## orthorhombic Ti₂Hf₅N₈ (space group Cmmm)
DFT (r2SCAN) results
formation energy from the elements: -1.87 eV/atom

## tetragonal Na₂K₂SeS (space group P4mm)
r2SCAN+rVV10 results
average QTAIM atomic volume of K: 23.5 Å3
average QTAIM atomic volume of Na: 9.8 Å3
average QTAIM atomic volume of Se: 49.0 Å3
average QTAIM atomic volume of S: 45.1 Å3

## triclinic Li₆Be₃B₄O₁₂ (space group P1̄)
DFT (r2SCAN) results
stiffness matrix element C11: 242 GPa
stiffness matrix element C12: 60.4 GPa
stiffness matrix element C13: 71.4 GPa
stiffness matrix element C22: 143 GPa
stiffness matrix element C23: 85.3 GPa
stiffness matrix element C33: 185 GPa

## orthorhombic Bi₃W (space group Cmce)
r2SCAN+rVV10 results
crystallographic density Dx: 11.48 g/cc
E_hull (compound itself excluded from the hull): 76 meV/atom
atomization energy per atom: 3.93 eV/atom
N(EF): 0.20 per eV per atom

## monoclinic Co₂Sm₃Ge₄ (space group C2/m)
DFT (r2SCAN) results
remark: 4f moments left out
d ln μ/d ln V of the magnetic moment μ: 1.82
bulk modulus of elasticity: 91.3 GPa

## orthorhombic WTa (space group Cmmm)
DFT (r2SCAN) results
λ: 0.45
Σλ_ν/λ for the three lowest phonon branches (ν = 1–3): 62 %
Tc: 0.58 K
anisotropic Tc: 0.71 K
critical temperature Tc estimated with McMillan's equation: 0.68 K
Tc (Allen-Dynes): 0.69 K

## cubic ordered In₀.₂₅Al₀.₇₅As (space group P4̄3m), Mg-on-Al substitution
r2SCAN with HSE06 band edges results
(0/-1) level relative to the valence band maximum: 0.12 eV
(0/-1) level's depth below the conduction band minimum: 2.05 eV

## orthorhombic CuLaBaTe₃ (space group Pnma)
r2SCAN+rVV10 results
energy above the hull (EAH): 0.0 meV/atom
atomization energy per atom: 4.54 eV/atom
crystallographic density Dx: 6.03 g/cc
formation energy with SOC: -1.521 eV/atom

## GeRuS (space group Pmn21), at 600 K
DFT (r2SCAN) results
lattice thermal conductivity κL: 9.6 W m⁻¹ K⁻¹
lattice contribution to thermal conductivity in the isotopically pure limit: 10 W m⁻¹ K⁻¹
phonon thermal conductivity κph in grains of size 100 nm: 6.8 W m⁻¹ K⁻¹
thermal diffusivity of the lattice: 3.8 mm²/s
volumetric heat capacity at constant volume: 2.52 MJ/(m³ K)
anharmonic linewidth/frequency (heat-capacity-weighted, %): 1.0

## GdOsB2 (space group Pnma)
DFT (r2SCAN) results
Vzz at the Gd nucleus: 8.02 ×10²¹ V/m²
asymmetry parameter of the electric field gradient at Gd: 0.14
Gd NQCC (absolute value): 246 MHz
maximum gadolinium nuclear quadrupole resonance (NQR) frequency: 124 MHz
asymmetry parameter of the electric field gradient at B: 0.89

## tetragonal Y₃C₄ (space group P4/mnc)
DFT (r2SCAN) results
compression modulus: 120 GPa

## monoclinic HfO₂ (space group P2₁/c), defect pair of a La-on-Hf substitution and a W-on-Hf substitution
DFT (r2SCAN) results
lowest obtained energy ΔE_min at 4.54 Å defect spacing and charge +1, measured from the closest-pair configuration: 0.45 eV

## monoclinic TlGdC₂O₆ (space group C2/c)
DFT (r2SCAN) results
hole effective mass at 11° from [101]: 1.2 mₑ
hole eff. mass (b direction): 3.1 mₑ
hole effective mass at 2° from [101̄]: 18 mₑ

## orthorhombic Sn₇Ni₂La₃ (space group Cmmm), uniaxial [010] strain of -2.4%, laterally clamped
optPBE-vdW results
density of states within about 0.4 eV of the Fermi energy: 0.445 states/eV per atom

## monoclinic Pd₈Pt₂NbTa (space group C2/m)
HSEsol+SOC results
calculated VBM–CBM gap: 0.00 eV

## tetragonal MgCsSb (space group P4/nmm), absolute temperature 300 K
r2SCAN+rVV10 results
cubic anharmonic force as a percentage of the harmonic force at classical thermal displacements: 21
four-phonon scattering as a percentage of all scattering of heat-carrying phonons: 10
off-diagonal contribution to lattice thermal conductivity in percent: 2

## As₁₉Se₈₁ glass
r2SCAN+rVV10 results
remark: a learned potential made the glass
mass density ρm: 4.33 g/cc

## trigonal ZrRb₂F₆ (space group P3̄m1), free holes
HSE06 with spin–orbit coupling results
remark: The holes are so heavy that they may hop rather than move in bands, which the calculation assumes
thermoelectric power (TEP) at 300 K with doping of 1e+18 per cubic centimetre: 857 μV K⁻¹
thermoelectric power (TEP) at 300 K with doping of 1e+19 per cubic centimetre: 658 μV K⁻¹
thermoelectric power (TEP) at 300 K with doping of 1e+20 per cubic centimetre: 460 μV K⁻¹
thermoelectric power (TEP) at 300 K with doping of 1e+21 per cubic centimetre: 262 μV K⁻¹

## ScPd2Ga (space group Cmcm)
MACE-MPA-0 (machine-learned potential) results
lowest zone-center optical phonon frequency (negative if imaginary): 76.39 cm^-1

## La3CoO6 (space group Cmc21)
r2SCAN+U results
net magnetization: 0.40 μB/atom

## monoclinic Au₂₁Ag₂Ba₄Cs₂ (space group C2/m)
r2SCAN, for its lowest face results
surface formation energy per unit area: 0.05 J/m2

## triclinic CoSb₂O₃I₂ (space group P1̄)
r2SCAN+U+rVV10 results
energy above the hull (EAH): 0.0 meV/atom
crystallographic density Dx: 5.37 g/cc
formation energy with SOC: -1.074 eV/atom

## CoZn15 (space group P-6m2)
DFT (r2SCAN) results
3d-projected local density of states at the Fermi level per eV per cobalt atom: 1.11
3d-projected local density of states at the Fermi level per eV per zinc atom: 0.005

## MoS0.733Te1.267 (space group P63/mmc), random alloy
hybrid DFT (HSE06) results
K-point conduction-band edge measured from the valence-band top: 1.44 eV

## orthorhombic PdBa₃ (space group Imm2)
r2SCAN+rVV10 results
Vzz at the Pd nucleus: 7.37 ×10²¹ V/m²
asymmetry parameter of the electric field gradient at Pd: 0.19
Pd NQCC (absolute value): 118 MHz
maximum palladium nuclear quadrupole resonance (NQR) frequency: 35.1 MHz

## AgInO₂(011̄2)/TeO₂(101) junction
r2SCAN+rVV10 results
W_sep: 0.592 J/m2
minimum interfacial distance: 2.09 Å
interface dipole potential step ΔV: 0.518 eV

## tetragonal In₄Mg₄Ca₅ (space group I4/m)
DFT (r2SCAN) results
D(EF): 0.57 per eV per atom

## orthorhombic MgB₂H₈ (space group F222)
DFT (r2SCAN) results
density of states effective mass for electrons: 0.79 mₑ
effective density of states in the conduction band at 300 K: 1.7e+19 cm⁻³
energy difference between the first and second conduction bands: 0.40 eV
mh: 6.5 mₑ
density of states effective mass of holes: 6.4 mₑ
effective density of states in the valence band at 300 K: 4.1e+20 cm⁻³

## triclinic ordered Hf₀.₂₅Zr₀.₇₅O₂ (space group P1)
DFT (r2SCAN) results
mean static relative permittivity εs: 24.3
average polar optical phonon energy ħω_po: 78 meV
mean phonon energy: 46 meV

## tetragonal BeCN₂ (space group I4̄2d)
DFT (r2SCAN) results
combined compliance S11 + S12 (0 K): 8.05 1/TPa
elastic compliance S13 at 0 K: -1.97 1/TPa
elastic compliance S33 at 0 K: 3.35 1/TPa

## Na3Y3PaS8 (space group R-3m)
DFT (r2SCAN) results
mn* parallel to the (001) plane: 0.99 mₑ
electron effective mass along the c axis: 1.0 mₑ

## tetragonal AlCu₂BSe₄ (space group I4̄)
DFT (r2SCAN) results
rigidity modulus: 40.1 GPa
modulus of elasticity: 104 GPa
transverse contraction ratio: 0.29
crystallographic density Dx: 5.20 g/cc
bulk modulus of elasticity: 83.0 GPa
AU: 0.60